Simulation summary

compound & space group & method & remark & result \\
\hline
3C-SiC & #216 & MEAM (force field) & - & unit cell volume 82.85 Å³; number of atoms in the cell 8; volume per atom 10.36 Å³ \\
TaNbC2 & P-6m2 & MACE-MPA-0 (machine-learned potential) & - & unit cell volume 52.24 Å³; number of formula units Z 1; volume per atom 13.06 Å³ \\
HfWAg & #129 & r²SCAN & - & unit cell volume 107.2 Å³; number of atoms in the cell 6; volume per atom 17.87 Å³ \\
PbSn3Te4 & #65 & WC & - & unit cell volume (Z = 2) 514.6 Å³ \\
YCu2As2 & P-3m1 & r²SCAN & - & unit cell volume 92.91 Å³; number of atoms in the cell 5 \\
Sc3Hf2Sn3 & #193 & r²SCAN & - & unit cell volume (16 atoms) 365.8 Å³ \\
LaScNb2O8 & #5 & MACE-MPA-0 (machine-learned potential) & - & unit cell volume (Z = 2) 308.3 Å³ \\
BaMg & #221 & r²SCAN & - & unit cell volume (Z = 1) 84.06 Å³; volume per atom 42.03 Å³ \\
MgCdSi2Sb2As2 & #5 & GGA-PBEsol & - & unit cell volume (16 atoms) 423.1 Å³ \\
Zr6Cr3Ir2Pd & #65 & HSE & - & unit cell volume (Z = 2) 430.4 Å³ \\
Ti22WO48 & #10 & r²SCAN+U & - & unit cell volume 756.9 Å³; number of formula units Z 1 \\
ZrTiC2 & #59 & HSE & - & unit cell volume 91.88 Å³; number of formula units Z 2 \\
Sc4CoRu3C8 & I-42m & HSE & - & unit cell volume (32 atoms) 355.3 Å³ \\
CsPt2In & #15 & r²SCAN & - & unit cell volume 412.2 Å³; number of atoms in the cell 16 \\
Co3C2 & C2/m & r²SCAN & - & unit cell volume 793.6 Å³; number of formula units Z 16 \\
Ta3Tl & P4/mmm & HISS & - & unit cell volume (Z = 1) 74.83 Å³; volume per atom 18.71 Å³ \\
OsAl2 & I4/mmm & B3LYP & - & unit cell volume 84.48 Å³; number of atoms in the cell 6 \\
ordered Hf1.5Zr1.5In4 & #38 & GGA-PBEsol & - & unit cell volume 640.7 Å³; number of atoms in the cell 28 \\
wurtzite InN & P63mc & GGA-PBEsol & - & unit cell volume (Z = 2) 61.99 Å³; volume per atom 15.50 Å³ \\
Pd2Au3Ag & #12 & vdW-DF2 & - & unit cell volume 233.5 Å³; number of atoms in the cell 12; volume per atom 19.46 Å³ \\
CoRu3Cu4 & #99 & r²SCAN & - & unit cell volume (8 atoms) 98.14 Å³; volume per atom 12.27 Å³ \\
Hf5Sn2Te3S9 & Cm & r²SCAN & - & unit cell volume (38 atoms) 1064 Å³ \\
cubic Sr2NiWO6 & Fm-3m & MACE-MPA-0 (machine-learned potential) & - & unit cell volume 513.0 Å³; number of atoms in the cell 40 \\
MnFeSe2 & #115 & rVV10 & doubtful: the run may have ended in a false, metastable or unconverged electronic or spin state & unit cell volume 75.47 Å³; number of atoms in the cell 4 \\